Crystal; Symmetry; Theory; Result
Zr4Ni2Al5; P2/m; r2SCAN; "bare intraband plasma frequency ħω_p 3.15 eV; minimum unscreened ħω_p over polarizations 2.46 eV; position of the lowest plasmon resonance 16.07 eV; solar energy absorption of an opaque layer 42 %; daylight transmission at 10 nm thickness 20 %; hyperbolic bandwidth 0.00 eV"
Sc4PtAg3; P4/mmm; r2SCAN; "bare intraband plasma frequency ħω_p 5.24 eV; minimum unscreened ħω_p over polarizations 5.04 eV; position of the lowest plasmon resonance 11.34 eV; −ε′/ε″ (633 nm) 0.50; solar energy absorption of an opaque layer 40 %; daylight transmission at 10 nm thickness 54 %"
CuAuSb; F-43m; r2SCAN; "bare intraband plasma frequency ħω_p 7.83 eV; position of the lowest plasmon resonance 13.21 eV; solar energy absorption of an opaque layer 28 %; daylight transmission at 10 nm thickness 12 %; mean interband ε″ (800–2500 nm) 17"
BaAu2Ge; I-4m2; r2SCAN; "bare intraband plasma frequency ħω_p 2.52 eV; minimum unscreened ħω_p over polarizations 2.31 eV; solar energy absorption of an opaque layer 57 %; daylight transmission at 10 nm thickness 22 %; hyperbolic bandwidth 0.00 eV; mean interband ε″ (800–2500 nm) 6.9"
CaAu2Si2; P4/nmm; r2SCAN; "bare intraband plasma frequency ħω_p 5.47 eV; minimum unscreened ħω_p over polarizations 4.98 eV; position of the lowest plasmon resonance 13.98 eV; −ε′/ε″ (633 nm) 0.57; solar energy absorption of an opaque layer 38 %; daylight transmission at 10 nm thickness 39 %"
YAu11In; C2/m; r2SCAN; "bare intraband plasma frequency ħω_p 4.84 eV; minimum unscreened ħω_p over polarizations 4.26 eV; −ε′/ε″ (633 nm) 1.0; solar energy absorption of an opaque layer 29 %; daylight transmission at 10 nm thickness 35 %; hyperbolic bandwidth 0.00 eV"
La2MnAuC; P4/mmm; r2SCAN; "bare intraband plasma frequency ħω_p 2.93 eV; minimum unscreened ħω_p over polarizations 2.52 eV; position of the lowest plasmon resonance 12.32 eV; −ε′/ε″ (633 nm) 0.06; solar energy absorption of an opaque layer 48 %; daylight transmission at 10 nm thickness 35 %"
YMg11Rh; C2/m; r2SCAN; "bare intraband plasma frequency ħω_p 4.20 eV; minimum unscreened ħω_p over polarizations 4.09 eV; position of the lowest plasmon resonance 11.29 eV; −ε′/ε″ (633 nm) 0.60; solar energy absorption of an opaque layer 28 %; daylight transmission at 10 nm thickness 23 %"